{"compound": "Y3Hf4N8", "space_group": "C2/m, no. 12", "method": "DFT (r2SCAN)", "unit cell volume (30 atoms) [Å³]": 404.4}
{"compound": "TlYSe2", "space_group": "R-3m, no. 166", "method": "DFT (r2SCAN)", "unit cell volume (hexagonal axes, Z = 3) [Å³]": 349.8}
{"compound": "Ta3WBC3", "space_group": "Cmcm, no. 63", "method": "r²SCAN+rVV10", "unit cell volume [Å³]": 347.8, "number of formula units Z": 4, "volume per atom [Å³]": 10.87}
{"compound": "PbZn3Se2Te2", "space_group": "Amm2, no. 38", "method": "DFT (PBEsol)", "unit cell volume (16 atoms) [Å³]": 437.7}
{"compound": "Ag2GaBS4", "space_group": "I-4, no. 82", "method": "r²SCAN0", "unit cell volume (16 atoms) [Å³]": 299.0, "volume per atom [Å³]": 18.69}
{"compound": "Sn3Ge4C3", "space_group": "Cm, no. 8", "method": "DFT (PBEsol)", "unit cell volume (Z = 2) [Å³]": 375.3, "volume per atom [Å³]": 18.76}
{"compound": "K2WO4", "space_group": "C2/m, no. 12", "method": "DFT (r2SCAN)", "unit cell volume (28 atoms) [Å³]": 511.0}
{"compound": "TiTaMo3", "space_group": "Fmm2, no. 42", "method": "DFT (PBEsol)", "unit cell volume [Å³]": 315.7, "number of formula units Z": 4}
{"compound": "Sr3SeS2", "space_group": "P-3m1, no. 164", "method": "r²SCAN+rVV10", "unit cell volume (6 atoms) [Å³]": 169.5}
{"compound": "W2TiMoSe8", "space_group": "Pmm2, no. 25", "method": "rVV10", "unit cell volume [Å³]": 259.8, "number of atoms in the cell": 12}
{"compound": "Lu2InGaSe6", "space_group": "P-6m2, no. 187", "method": "DFT (PBEsol)", "unit cell volume [Å³]": 263.4, "number of atoms in the cell": 10}
{"compound": "PbB6", "space_group": "Pm-3m, no. 221", "method": "DFT (r2SCAN)", "unit cell volume [Å³]": 74.69, "number of atoms in the cell": 7, "volume per atom [Å³]": 10.67}
{"compound": "LaScO3", "space_group": "P3m1", "method": "DFT (PBE)", "unit cell volume (Z = 1) [Å³]": 71.41}
{"compound": "FePd7", "space_group": "I4/mmm", "method": "EAM (force field)", "unit cell volume [Å³]": 229.8, "number of formula units Z": 2}
{"compound": "PtPd4MgGe", "space_group": "P4/mmm, no. 123", "method": "DFT (r2SCAN)", "unit cell volume (7 atoms) [Å³]": 110.5}
{"compound": "Li5Fe2O7", "space_group": "C2/c", "method": "r²SCAN+U", "unit cell volume [Å³]": 930.7, "number of formula units Z": 8}
{"compound": "Ba2MgAg3Sn4", "space_group": "P-4m2", "method": "BEEF-vdW", "unit cell volume (10 atoms) [Å³]": 287.1}
{"compound": "SiGeO4", "space_group": "I-4m2, no. 119", "method": "DFT (PBEsol)", "unit cell volume [Å³]": 116.6, "number of formula units Z": 2}
{"compound": "KInO2", "space_group": "P-3m1, no. 164", "method": "MS2", "unit cell volume [Å³]": 58.92, "number of formula units Z": 1}
{"compound": "B1 InN", "method": "DFT (r2SCAN)", "unit cell volume (8 atoms) [Å³]": 100.9, "volume per atom [Å³]": 12.61}
{"compound": "PdSO4", "space_group": "C2/c, no. 15", "method": "DFT (r2SCAN)", "unit cell volume (Z = 4) [Å³]": 340.8}
{"compound": "BaCu2SbAs", "space_group": "P4/nmm, no. 129", "method": "DFT (r2SCAN)", "unit cell volume [Å³]": 218.4, "number of atoms in the cell": 10}
{"compound": "HfSiS", "space_group": "P4/nmm, no. 129", "method": "r²SCAN+rVV10", "unit cell volume [Å³]": 99.00, "number of formula units Z": 2}
{"compound": "Cs3ScF6", "space_group": "Fm-3m", "method": "DFT (PBE)", "unit cell volume [Å³]": 934.8, "number of atoms in the cell": 40, "volume per atom [Å³]": 23.37}